Calculated properties

We ran r2SCAN meta-GGA on As3GaO9 [Cc] and found that its main component Vzz of the EFG tensor at Ga is 0.73 ×10²¹ V/m², its (Vxx − Vyy)/Vzz at the Ga site is 0.72, its Ga quadrupolar coupling magnitude is 3.03 MHz and its highest NQR transition frequency for Ga is 1.64 MHz.

We ran r2SCAN meta-GGA on Re2Al [I4/mmm] and found that its main component Vzz of the EFG tensor at Re is 5.29 ×10²¹ V/m², its (Vxx − Vyy)/Vzz at the Re site is 0.00, its Re quadrupolar coupling magnitude is 248 MHz, its highest NQR transition frequency for Re is 74.5 MHz, its main component Vzz of the EFG tensor at Al is -0.26 ×10²¹ V/m² and its (Vxx − Vyy)/Vzz at the Al site is 0.00.

When K2O8P2U [P-3] is calculated with r2SCAN+U, the main component Vzz of the EFG tensor at K is -2.58 ×10²¹ V/m², the (Vxx − Vyy)/Vzz at the K site is 0.00, the K quadrupolar coupling magnitude is 3.76 MHz, the highest NQR transition frequency for K is 1.88 MHz, the main component Vzz of the EFG tensor at P is -2.70 ×10²¹ V/m² and the (Vxx − Vyy)/Vzz at the P site is 0.00.

When Ag3GaY [Pmmn] is calculated with r2SCAN meta-GGA, the main component Vzz of the EFG tensor at Y is -6.15 ×10²¹ V/m², the (Vxx − Vyy)/Vzz at the Y site is 0.11, the main component Vzz of the EFG tensor at Ga is -4.16 ×10²¹ V/m², the (Vxx − Vyy)/Vzz at the Ga site is 0.38, the Ga quadrupolar coupling magnitude is 17.2 MHz and the highest NQR transition frequency for Ga is 8.81 MHz.

We ran r2SCAN meta-GGA on SrZn2InGe [I4mm] and found that its main component Vzz of the EFG tensor at Ge is 3.75 ×10²¹ V/m², its (Vxx − Vyy)/Vzz at the Ge site is 0.00, its Ge quadrupolar coupling magnitude is 17.8 MHz and its highest NQR transition frequency for Ge is 2.97 MHz.

When double perovskite CdO6Sr2Te is calculated with r2SCAN meta-GGA, the main component Vzz of the EFG tensor at Te is 0.64 ×10²¹ V/m² and the (Vxx − Vyy)/Vzz at the Te site is 0.52.

When C32H22Cl2N2O4Pd [P-1] is calculated with r2SCAN+rVV10, the main component Vzz of the EFG tensor at N is -3.98 ×10²¹ V/m², the (Vxx − Vyy)/Vzz at the N site is 0.28, the N quadrupolar coupling magnitude is 1.97 MHz, the highest NQR transition frequency for N is 1.62 MHz, the main component Vzz of the EFG tensor at Cl is 19.5 ×10²¹ V/m² and the (Vxx − Vyy)/Vzz at the Cl site is 0.07.

We ran r2SCAN meta-GGA on Mg2ZnGa [P4/mmm] and found that its main component Vzz of the EFG tensor at Mg is 0.17 ×10²¹ V/m², its (Vxx − Vyy)/Vzz at the Mg site is 0.33, its Mg quadrupolar coupling magnitude is 0.834 MHz, its highest NQR transition frequency for Mg is 0.245 MHz, its main component Vzz of the EFG tensor at Zn is -0.65 ×10²¹ V/m² and its (Vxx − Vyy)/Vzz at the Zn site is 0.00.